At the GGA-PBEsol level, La2Ni4P3 (space group #119) shows a mass density of 7.038 g/cm³, a mean nearest-neighbour (NN) spacing of 2.429 Å, an a-axis lattice constant of 3.949 Å, a unit-cell edge length c of 18.32 Å and an average distance from the Ni site to its first coordination shell of 2.308 Å.

At the r²SCAN level, zinc-blende ZnS (space group #216) (biaxially strained by +1.6% in the (110) plane) shows a mass density of 4.051 g/cm³, a mean nearest-neighbour (NN) spacing of 2.343 Å, a shortest S–neighbor distance in the first coordination shell of 2.343 Å, a maximum first-shell S–neighbour separation r_max of 2.357 Å and a lattice strain perpendicular to the (110) planes of -1.111 %. Measurements on unstrained ZnS (β, cubic, F-43m) find a density of 4.102 g/cm³.

According to r²SCAN, Ba2YVO6 (space group Fm-3m) has a mass density of 6.03 g/cm³, an E_hull (compound itself excluded from the hull) of 99 meV per atom and a cohesive energy of 6.19 eV atom⁻¹.

At the r²SCAN level, ZrNbN2 (space group #123) shows a mass density of 7.74 g/cm³, an E_hull (compound itself excluded from the hull) of 135 meV per atom, a cohesive energy of 6.94 eV atom⁻¹ and a density of states at the Fermi level of 0.44 per eV per atom.

According to HSEsol, Y2Cu5Be2Al3 (space group #12) has a mass density of 5.60 g/cm³ and an E_hull (compound itself excluded from the hull) of 14 meV per atom.

At the SCAN level, MgRhVO4 (space group Imma) shows a mass density of 5.32 g/cm³.

At the r²SCAN level, Zn3BeTe4 (space group #215) shows a mass density of 5.50 g/cm³, an E_hull (compound itself excluded from the hull) of 12 meV per atom and a cohesive energy of 2.69 eV atom⁻¹.

At the r²SCAN level, Pt2NiGe (space group #69) shows a mass density of 15.61 g/cm³, an E_hull (compound itself excluded from the hull) of 16 meV per atom, a cohesive energy of 5.27 eV atom⁻¹ and a density of states at the Fermi level of 0.25 per eV per atom.